DFT results

r2SCAN predicts that Al2TeSe2 (space group P1) (remark: doubtful) has a hole effective mass mh* harmonically averaged over directions of 0.633 m0.

rVV10 predicts that Na2PtI6 (space group R-3) has a hole effective mass mh* harmonically averaged over directions of 0.540 m0, a Voigt–Reuss–Hill shear modulus of 8.10 GPa, a VRH Young's modulus of 21.20 GPa, an elastic stiffness coefficient c11 of 30.64 GPa and an elastic stiffness coefficient c12 of 13.03 GPa.

LDA predicts that Cs2AuI (space group P4/mmm) has a hole effective mass mh* harmonically averaged over directions of 0.359 m0.

AM05 gives KAgCdS2 (space group P2/c) a hole effective mass mh* harmonically averaged over directions of 1.043 m0.

r2SCAN gives Ba4PbTe5 (space group I4/mmm) a hole effective mass mh* harmonically averaged over directions of 0.478 m0.

TASK gives K2HfHF5 (space group Amm2) (remark: doubtful) a hole effective mass mh* harmonically averaged over directions of 9.108 m0.

r²SCAN+rVV10 gives C6HCl2N3O6 (space group C2) (remark: doubtful) a hole effective mass mh* harmonically averaged over directions of 6.123 m0.

TASK gives Sc2LiCuO4 (space group R-3m) (1 + 1 superlattice) (remark: doubtful) a hole effective mass mh* harmonically averaged over directions of 5.670 m0.

LDA+SOC gives Fr2KH3 (space group I4/mmm) a hole effective mass mh* harmonically averaged over directions of 0.674 m0, a Voigt–Reuss–Hill shear modulus of 9.72 GPa, a VRH Young's modulus of 23.20 GPa, an elastic stiffness coefficient c11 of 22.97 GPa and an elastic stiffness coefficient c12 of 10.11 GPa.

PBEsol predicts that stannite Ag2ZnGeS4 has a hole effective mass mh* harmonically averaged over directions of 0.242 m0, a Voigt–Reuss–Hill shear modulus of 21.83 GPa, a VRH Young's modulus of 59.34 GPa, an elastic stiffness coefficient c11 of 82.79 GPa and an elastic stiffness coefficient c12 of 59.17 GPa.

HISS gives C3H12AlN (space group R3m) (at 3 GPa) (remark: doubtful) a hole effective mass mh* harmonically averaged over directions of 2.758 m0.

LDA gives CaMg2S3 (space group C2/m) a hole effective mass mh* harmonically averaged over directions of 0.551 m0.